Simulation summary

## monoclinic Ca₃Mo₂Si₄O₁₄ (C2/c)
r2SCAN+U results
average QTAIM charge of Ca: 1.65 e
average QTAIM charge of Mo: 1.95 e
average QTAIM charge of Si: 3.31 e
average QTAIM charge of O: -1.58 e

## orthorhombic YAuAl (Pnma)
r2SCAN results
average QTAIM charge of Y: 1.72 e
average QTAIM charge of Au: -2.89 e
average QTAIM charge of Al: 1.16 e

## cubic MgGa₅O₈ (F-43m)
r2SCAN results
average QTAIM charge of Mg: 1.75 e
average QTAIM charge of Ga: 1.87 e
average QTAIM charge of O: -1.39 e

## tetragonal CaRh₂Ga₂ (P4/nmm)
r2SCAN results
average QTAIM charge of Ca: 1.44 e
average QTAIM charge of Rh: -0.99 e
average QTAIM charge of Ga: 0.27 e

## alpha′H-Ca₂SiO₄
r2SCAN results
average QTAIM charge of Ca: 1.62 e
average QTAIM charge of Si: 3.30 e
average QTAIM charge of O: -1.63 e

## monoclinic CaMn(PO₄)₂ (C2/m)
r2SCAN+U results
average QTAIM charge of Ca: 1.70 e
average QTAIM charge of Mn: 2.13 e
average QTAIM charge of P: 3.88 e
average QTAIM charge of O: -1.45 e

## orthorhombic Pb₂NiPuO₈ (Cmmm)
r2SCAN+U results
average QTAIM charge of Pb: 2.18 e
average QTAIM charge of Ni: 1.40 e
average QTAIM charge of Pu: 2.73 e
average QTAIM charge of O: -1.06 e

## Hf3FeGa3Ge2 (P-62m)
r2SCAN results
average QTAIM charge of Hf: 1.45 e
average QTAIM charge of Fe: -0.79 e
average QTAIM charge of Ga: -0.17 e
average QTAIM charge of Ge: -1.53 e

## tetragonal Mn₂Pd₉Sb (P4/mmm)
r2SCAN results
average QTAIM charge of Mn: 0.96 e
average QTAIM charge of Pd: -0.29 e
average QTAIM charge of Sb: 0.69 e

## monoclinic Ac₂AlVO₆ (C2/m)
r2SCAN+U results
average QTAIM charge of Al: 2.59 e
average QTAIM charge of Ac: 2.27 e
average QTAIM charge of V: 1.92 e
average QTAIM charge of O: -1.51 e

## orthorhombic EuTiN₂ (Pmmn)
r2SCAN results
average QTAIM charge of Eu: 1.49 e
average QTAIM charge of Ti: 1.94 e
average QTAIM charge of N: -1.71 e

## pyrite-type PtAs₂
r2SCAN results
average QTAIM charge of Pt: -0.34 e
average QTAIM charge of As: 0.17 e

## triclinic In₃WO₇ (P1)
r2SCAN+U results
average QTAIM charge of In: 1.99 e
average QTAIM charge of W: 2.92 e
average QTAIM charge of O: -1.27 e

## Ca2MnGe2 (C2/m)
r2SCAN results
average QTAIM charge of Ca: 1.35 e
average QTAIM charge of Mn: 0.32 e
average QTAIM charge of Ge: -1.51 e

## LaAg3In2 (C2/m)
r2SCAN results
average QTAIM charge of La: 1.48 e
average QTAIM charge of Ag: -0.47 e
average QTAIM charge of In: -0.04 e

## tetragonal NiPdSn₄ (P4/mmm)
r2SCAN results
average QTAIM charge of Ni: -0.47 e
average QTAIM charge of Pd: -0.82 e
average QTAIM charge of Sn: 0.32 e